Simulation summary

Task: estimate the r²SCAN result for Zr₃In₂Al (P4/mmm).
Answer: unit cell volume 126.3 Å³ and number of formula units Z 1